Simulation summary

| Crystal | Symmetry | System | Functional | Remark | Result |
|---|---|---|---|---|---|
| Ir$_{5}$RhNb$_{2}$ | No. 55 | - | r²SCAN | - | Fermi-level density of states 0.33 per eV per atom |
| Cs2FeCuH6 | P-3m1 | - | r²SCAN | - | m$_{e}$* 2.70 m_0 |
| MgCu$_{2}$AsSe$_{4}$ | No. 121 | - | r²SCAN | - | occupied Se 4p band centre relative to E$_{F}$ -3.64 eV |
| InAgRb$_{2}$Cl$_{6}$ double perovskite | No. 225 | - | GGA-PBEsol | doubtful | one-third of the trace of the high-frequency dielectric tensor 3.860; orientationally averaged refractive index in the long-wavelength limit 1.965 |
| C2/m Pt3Si(11-1) on Pnna SnWO4(010) | - | - | r2SCAN+rVV10 with HSE06 band edges | this method failed a lab check: a barrier's change between two metals on one substrate | n-SBH 0.594 eV; p-SBH 1.18 eV |
| gamma-germanium nitride | No. 227 | carbon replacing nitrogen, equilibrated with the crystal's decomposition phases | r2SCAN with HSE06 band edges | - | energy of formation for net charge 0 with the electron chemical potential at the VBM 3.38 eV; energy of formation for net charge -1 with the electron chemical potential at the VBM 4.68 eV |
| AuSn(0001) (P6$_{3}$/mmc) covered by Pt(111) (Fm-3m) | - | - | r2SCAN+rVV10 | - | minimum interfacial distance 2.51 angstrom |
| PbCsI$_{2}$Br | No. 140 | - | r2SCAN+rVV10 | - | hull distance 48 meV per atom; atomisation energy per atom 2.90 eV atom⁻¹; mass density 4.87 g/cc; formation energy E$_{f}$ calculated with spin–orbit coupling (SOC) -1.190 eV atom⁻¹ |
| V$_{3}$AsN | No. 63 | - | r²SCAN | - | max. atomic moment 0.93 Bohr magnetons; volume magnetization μ$_{0M}$ 0.00 T; magnitude of the spin polarization at the Fermi level 0.00 %; FM stabilisation energy against the most favourable competing order -15 meV per magnetic atom |
| Pnma BaH2(100) on F-43m AlAs(110) | - | - | r2SCAN+rVV10 | - | interfacial work of separation 1.23 J/m2; minimum interfacial distance 1.66 angstrom; interfacial dipole energy -1.61 eV |
| HgFrAs | No. 194 | - | r2SCAN+rVV10 | - | ε$_{2}$ at 3 eV excluding the intraband (Drude) term 9.4; ε$_{2}$ at 5 eV excluding the intraband (Drude) term 4.4 |
| InScS$_{3}$ | No. 11 | - | GGA-PBEsol | doubtful: it relaxed to a cell whose proportions differ from the given one's by over 8% | cell volume per atom 22.2 Å3/atom |
| Al$_{4}$CuIr$_{3}$ | No. 139 | I4/mmm atomic arrangement with 50% mixed pairs | GGA-PBEsol | - | ΔE$_{f}$ -0.75 eV atom⁻¹ |
| Immm LiC(101) on Fm-3m BaTe(100), fit 2 | - | - | r2SCAN+rVV10 with HSE06 band edges | - | valence band discontinuity ΔE$_{v}$ (positive if higher in LiC) -2.57 eV; conduction band discontinuity ΔE$_{c}$ (positive if higher in LiC) 0.0251 eV |
| Gd2Pd2O5 | P42/m | - | r²SCAN | - | isochoric specific heat capacity (298 K) 0.297 J g⁻¹ K⁻¹ |
| InRhCa$_{2}$Ba | No. 123 | - | r²SCAN | - | volume-normalized absorption cross section of a small nanosphere in water (400–700 nm) 24 μm²/μm³; volume-normalized absorption cross section of a small nanosphere in water (700–1350 nm) 9.4 μm²/μm³ |
| GaRh$_{4}$TiMg$_{2}$ | No. 123 | - | r²SCAN | - | rigidity modulus 88.0 GPa; E 226 GPa; Poisson's ratio 0.29; mass density 8.47 g/cc; K 176 GPa; elastic anisotropy index Aᵁ 0.01 |
| As$_{2}$O$_{5}$(110) (P2$_{1}$2$_{1}$2$_{1}$) covered by WC(11-20) (P-6m2), lattice match 4 | - | - | r2SCAN+rVV10 | this method failed a lab check: work of separation | interfacial work of separation 3.21 J/m2 |
| AgNi$_{2}$Hf$_{2}$ | No. 127 | - | r²SCAN | - | ε$_{2}$ at 3 eV excluding the intraband (Drude) term 15; ε$_{2}$ at 5 eV excluding the intraband (Drude) term 8.1 |
| KMgTlF4 | I4mm | - | rSCAN | - | hole conductivity effective mass (directional harmonic mean) 1.098 m_0 |
| Zn$_{2}$Pd$_{8}$Fe | No. 71 | - | r2SCAN + SOC | - | magnetocrystalline anisotropy energy per unit volume 0.53 MJ/m³; MAE 0.54 meV per magnetic atom; μ₀H_a 4.1 T; magnetic hardness parameter 2.49; BH_max limit 22 kJ/m³; spin-only saturation magnetization μ₀M_s 0.33 T |
| Zn$_{5}$Pt$_{5}$Sr$_{2}$ | No. 47 | - | r²SCAN | - | Fermi-level density of states 0.31 per eV per atom |
| Li6Mg5Ni14Cu4Bi16 | R-3m | - | r2SCAN+rVV10 | - | bulk modulus B 64 GPa |
| LaAlO$_{3}$(100) (Pm-3m) covered by Nb(100) (Im-3m), lattice match 2 | - | - | r2SCAN+rVV10 | - | minimum interfacial distance 2.15 angstrom; interfacial dipole energy 1.53 eV |